Calculated properties

Compound, Symmetry, System, Theory, min. optical phonon freq. at Γ (imag. as negative) [cm⁻¹]
rhombohedral elemental sulfur, #148, pressure: 2 GPa, HSE06+D3, 99.53